DFT results

Q: What does r²SCAN give for the (001) surface of Mn4Co5Ga in P4/mmm (ending in half a plane of Ga over Co)?
A: The surface energy σ is 2.01 J/m2.

Q: What does r²SCAN give for the TiNb4In (100) surface in Cmmm?
A: The surface energy σ is 2.11 J/m2.

Q: What does r2SCAN+D3(BJ) give for the (10-10) surface of SrCaGe in P-62m (13.9 Å film)?
A: The surface energy σ is 0.84 J/m2.

Task: estimate the r2SCAN+rVV10 result for the Rb16PdGe7Cl46 (100) surface in I4/mmm.
Answer: surface energy σ 0.63 J/m2

Task: estimate the r²SCAN result for the (20-1) surface of NaLiZn3O4 in Cm (remark: may be polar).
Answer: surface energy σ 0.78 J/m2

Task: estimate the r²SCAN result for the GaSnSbO6 (110) surface in P42nm.
Answer: surface energy σ 1.29 J/m2

Task: estimate the r²SCAN result for the AgCu2SbS4 (112) surface in I-42m.
Answer: surface energy σ 0.35 J/m2

Q: What does r2SCAN+rVV10 give for the SO2Cl2 (210) surface in Fdd2?
A: The surface energy σ is 0.11 J/m2.

Q: What does r2SCAN+rVV10 give for the YGe2Si (061) surface in Cmcm (remark: perhaps lowered by a distortion)?
A: The surface energy σ is 1.06 J/m2.

Q: What does BEEF-vdW give for the Ti3IrCo2 (10-10) surface in P-3m1 (11.0 Å slab) (remark: doubtful: it includes the strain energy of another functional's geometry)?
A: The surface energy σ is 2.21 J/m2.

Task: estimate the r2SCAN+rVV10 result for the Sr5Ta4O15 (01-12) surface in P-3m1.
Answer: surface energy σ 1.36 J/m2

Q: What does r2SCAN+rVV10 give for the SrMgIn2 (110) surface in Cmcm?
A: The surface energy σ is 0.70 J/m2.

Task: estimate the r²SCAN result for the MgAu2Ga (11-21) surface in P63/mmc.
Answer: surface energy σ 1.04 J/m2

Task: estimate the GGA-PBEsol result for the La3CoC3 (102) surface in P4/mmm (nonmagnetic calculation).
Answer: surface energy σ 0.30 J/m2

Q: What does r²SCAN give for the (110) surface of Zn4Se3S in I-42m?
A: The surface energy σ is 0.45 J/m2.

Task: estimate the r²SCAN result for the Ba2LaO3 (103) surface in Immm.
Answer: surface energy σ 0.48 J/m2

Task: estimate the r2SCAN+rVV10 result for the BaAgBi (10-12) surface in P63/mmc (terminated by AgBi over 2 Ba).
Answer: surface energy σ 0.70 J/m2

Q: What does HSE give for the BaGaAlTe4 (100) surface in P4/nbm (8.4 Å slab)?
A: The surface energy σ is 0.18 J/m2.

Task: estimate the r²SCAN result for the Ti3W (10-2) surface in P21/m.
Answer: surface energy σ 2.00 J/m2

Q: What does r2SCAN+D3(BJ)+SOC give for the (111) surface of Fr2PdBr6 in Fm-3m (18.6 Å film) (remark: doubtful: it includes the strain energy of another functional's geometry)?
A: The surface energy σ is 0.15 J/m2.

Q: What does r²SCAN give for the (100) surface of Ca4Al2Si2O11 in C2 (ending in Ca over half a plane of O and O)?
A: The surface energy σ is 1.47 J/m2.

Task: estimate the GGA-PBEsol result for the LiCuAs (311) surface in F-43m.
Answer: surface energy σ 0.83 J/m2

Q: What does MACE-MPA-0 (machine-learned potential) give for the RuIr4 (110) surface in I4/m (12.8 Å slab)?
A: The surface energy σ is 3.11 J/m2.

Q: What does HISS give for the LaPd2Ga (10-10) surface in P63/mmc (11.4 Å slab) (remark: doubtful: it includes the strain energy of another functional's geometry)?
A: The surface energy σ is 1.39 J/m2.